1. monoclinic PTeS3 in P21/c, #14: r²SCAN+rVV10 K/μ 1.75, P-wave velocity V_P 2.70 km s⁻¹, S-wave velocity V_S 1.54 km s⁻¹, Debye sound velocity v_D 1.71 km s⁻¹, characteristic Debye temperature Θ 170 K, minimum lattice thermal conductivity 0.36 W/m-K
2. monoclinic Cu2CdSiTeS3 in Cm, #8: r²SCAN K/μ 2.56, P-wave velocity V_P 4.74 km s⁻¹, S-wave velocity V_S 2.40 km s⁻¹, Debye sound velocity v_D 2.69 km s⁻¹, characteristic Debye temperature Θ 290 K, minimum lattice thermal conductivity 0.70 W/m-K
3. triclinic Ba2WN3 in P-1, #2: r²SCAN K/μ 2.47, P-wave velocity V_P 4.15 km s⁻¹, S-wave velocity V_S 2.13 km s⁻¹, Debye sound velocity v_D 2.38 km s⁻¹, characteristic Debye temperature Θ 263 K, minimum lattice thermal conductivity 0.64 W/m-K
4. hexagonal MgNi6Sn in P-6m2, #187: r²SCAN (remark: metallic, and in good metals electrons carry most of the heat) K/μ 2.51, P-wave velocity V_P 5.43 km s⁻¹, S-wave velocity V_S 2.77 km s⁻¹, Debye sound velocity v_D 3.10 km s⁻¹, characteristic Debye temperature Θ 401 K, minimum lattice thermal conductivity 1.1 W/m-K
5. monoclinic La4Sb2N2Se in C2/m, #12: r²SCAN+rVV10 (remark: metallic, and in good metals electrons carry most of the heat) K/μ 1.72, P-wave velocity V_P 3.55 km s⁻¹, S-wave velocity V_S 2.03 km s⁻¹, Debye sound velocity v_D 2.26 km s⁻¹, characteristic Debye temperature Θ 219 K, minimum lattice thermal conductivity 0.45 W/m-K
6. rhombohedral Sr3Mg2In7 in R-3m, #166: r²SCAN (remark: metallic, and in good metals electrons carry most of the heat) K/μ 1.84, P-wave velocity V_P 3.56 km s⁻¹, S-wave velocity V_S 2.00 km s⁻¹, Debye sound velocity v_D 2.22 km s⁻¹, characteristic Debye temperature Θ 218 K, minimum lattice thermal conductivity 0.46 W/m-K
7. Pd6Cu5Te in Immm: r²SCAN (remark: metallic, and in good metals electrons carry most of the heat) K/μ 3.60, P-wave velocity V_P 4.51 km s⁻¹, S-wave velocity V_S 2.03 km s⁻¹, Debye sound velocity v_D 2.29 km s⁻¹, characteristic Debye temperature Θ 282 K, minimum lattice thermal conductivity 0.82 W/m-K
8. orthorhombic NiSeO3 in Pnma, #62: r²SCAN+U K/μ 1.76, P-wave velocity V_P 6.01 km s⁻¹, S-wave velocity V_S 3.42 km s⁻¹, Debye sound velocity v_D 3.80 km s⁻¹, characteristic Debye temperature Θ 508 K, minimum lattice thermal conductivity 1.4 W/m-K
9. ZnNb2Se4 in C2/m: r²SCAN (remark: metallic, and in good metals electrons carry most of the heat) K/μ 2.38, P-wave velocity V_P 4.35 km s⁻¹, S-wave velocity V_S 2.26 km s⁻¹, Debye sound velocity v_D 2.52 km s⁻¹, characteristic Debye temperature Θ 276 K, minimum lattice thermal conductivity 0.66 W/m-K
10. hexagonal Yb7Au3 in P63mc, #186: r²SCAN (remark: metallic, and in good metals electrons carry most of the heat) K/μ 3.09, P-wave velocity V_P 2.30 km s⁻¹, S-wave velocity V_S 1.09 km s⁻¹, Debye sound velocity v_D 1.23 km s⁻¹, characteristic Debye temperature Θ 120 K, minimum lattice thermal conductivity 0.27 W/m-K
11. orthorhombic FeCoP2 in Pmn21, #31: r²SCAN (remark: metallic, and in good metals electrons carry most of the heat) K/μ 1.49, P-wave velocity V_P 7.90 km s⁻¹, S-wave velocity V_S 4.70 km s⁻¹, Debye sound velocity v_D 5.20 km s⁻¹, characteristic Debye temperature Θ 693 K, minimum lattice thermal conductivity 1.9 W/m-K
12. orthorhombic Fe5RhAl6 in Cmmm, #65: r²SCAN (remark: metallic, and in good metals electrons carry most of the heat) K/μ 1.65, P-wave velocity V_P 6.72 km s⁻¹, S-wave velocity V_S 3.89 km s⁻¹, Debye sound velocity v_D 4.32 km s⁻¹, characteristic Debye temperature Θ 551 K, minimum lattice thermal conductivity 1.5 W/m-K
13. Ta3Mo in Pmma: r²SCAN (remark: metallic, and in good metals electrons carry most of the heat) K/μ 3.05, P-wave velocity V_P 4.54 km s⁻¹, S-wave velocity V_S 2.17 km s⁻¹, Debye sound velocity v_D 2.44 km s⁻¹, characteristic Debye temperature Θ 280 K, minimum lattice thermal conductivity 0.74 W/m-K
14. tetragonal Ca2Ni4GaAs3 in P-4m2, #115: r²SCAN (remark: metallic, and in good metals electrons carry most of the heat) K/μ 2.35, P-wave velocity V_P 5.20 km s⁻¹, S-wave velocity V_S 2.71 km s⁻¹, Debye sound velocity v_D 3.03 km s⁻¹, characteristic Debye temperature Θ 358 K, minimum lattice thermal conductivity 0.93 W/m-K
15. trigonal GaGeSe3 in P-31m, #162: r²SCAN+rVV10 K/μ 2.04, P-wave velocity V_P 3.33 km s⁻¹, S-wave velocity V_S 1.81 km s⁻¹, Debye sound velocity v_D 2.02 km s⁻¹, characteristic Debye temperature Θ 209 K, minimum lattice thermal conductivity 0.47 W/m-K
16. Ca5BiP2 in I4/mcm: r²SCAN+rVV10 K/μ 1.29, P-wave velocity V_P 4.98 km s⁻¹, S-wave velocity V_S 3.07 km s⁻¹, Debye sound velocity v_D 3.39 km s⁻¹, characteristic Debye temperature Θ 336 K, minimum lattice thermal conductivity 0.69 W/m-K